When CsYCdSe3 [Cmcm] is calculated with BLYP, the volume of the conventional unit cell is 849.4 Å³ and the number of formula units Z is 4. When AlRhTi2 [P4/mmm, no. 123] is calculated with MACE-MPA-0 (machine-learned potential) (remark: doubtful: it relaxed to a cell whose proportions differ from the given one's by over 8%), the unit-cell volume is 61.19 Å³ and the number of atoms in the cell is 4. When S [Pm-3m, no. 221] is calculated with PET-OMat-S (machine-learned potential), the cell volume is 17.23 Å³, the number of atoms in the cell is 1 and the volume per atom is 17.23 Å³. We ran r2SCAN on Ru2SiTi2 [P63/mmc, no. 194] and found that its volume of the unit cell (Z = 6) is 420.0 Å³ and its volume per atom is 14.00 Å³. We ran PBE on Cd4TeSe2S [P-42m] and found that its volume of the conventional unit cell is 246.1 Å³ and its number of atoms in the cell is 8. We ran r2SCAN+rVV10 on Cr3Se2Te [Cmcm, no. 63] and found that its unit cell volume (24 atoms) is 491.5 Å³ and its volume per atom is 20.48 Å³. When InGaAlSb3 [P3m1] is calculated with PBEsol, the volume of the conventional unit cell (6 atoms) is 185.0 Å³ and the volume per atom is 30.84 Å³. We ran MACE-MPA-0 (machine-learned potential) on Cu2GaY2 [Cmmm, no. 65] and found that its conventional cell volume (10 atoms) is 202.8 Å³. When F8Na6V [Fm-3m, no. 225] is calculated with r2SCAN+U, the unit cell volume (60 atoms) is 778.8 Å³. We ran r2SCAN+rVV10 on thortveitite-type As2Mg2O7 and found that its unit cell volume is 257.4 Å³, its number of formula units Z is 2 and its volume per atom is 11.70 Å³. We ran PBEsol on Mg3TeO6 [R-3] and found that its cell volume V (hexagonal axes) is 665.0 Å³, its number of atoms in the cell is 60 and its volume per atom is 11.08 Å³. We ran r2SCAN+SOC on HfRuZnZr [I4/mmm, no. 139] and found that its cell volume is 281.2 Å³ and its number of atoms in the cell is 16. We ran PBEsol on Al2O3 [R3m, no. 160] and found that its unit cell volume (hexagonal axes, Z = 3) is 136.4 Å³. We ran PBE on Fe3MnNi3Pd [P4mm, no. 99] and found that its unit cell volume is 97.86 Å³ and its number of atoms in the cell is 8. When CuSr [P63/mmc, no. 194] is calculated with r2SCAN, the volume of the unit cell (Z = 4) is 249.6 Å³ and the volume per atom is 31.20 Å³. We ran r2SCAN on Fe7Ni5 [Cmmm] and found that its volume of the unit cell is 274.1 Å³ and its number of atoms in the cell is 24. When AsGa2N [P3m1, no. 156] is calculated with LDA, the cell volume V is 131.3 Å³, the number of formula units Z is 2 and the volume per atom is 16.41 Å³. When Nb3VCo2Si4 [C2] is calculated with PBEsol, the conventional cell volume (Z = 2) is 270.2 Å³ and the volume per atom is 13.51 Å³. When MnSTe [P3m1, no. 156] is calculated with r2SCAN+rVV10, the volume of the unit cell (3 atoms) is 65.52 Å³. When cubic Na2S is calculated with PBEsol, the volume of the unit cell is 275.4 Å³, the number of formula units Z is 4 and the volume per atom is 22.95 Å³. When Au2Si [Fd-3m, no. 227] is calculated with PBE, the cell volume is 467.2 Å³, the number of atoms in the cell is 24 and the volume per atom is 19.47 Å³. We ran PET-OMAD-S (machine-learned potential) on C2Ge2NbSi3 [Cmm2, no. 35] and found that its cell volume V is 247.8 Å³ and its number of formula units Z is 2. We ran r2SCAN+D4 on Cl4Zr [C2/m, no. 12] and found that its unit cell volume is 527.0 Å³ and its number of atoms in the cell is 20. We ran HSE06+D3 on VAsO5 [P4/nmm] and found that its unit cell volume is 179.6 Å³ and its number of atoms in the cell is 14.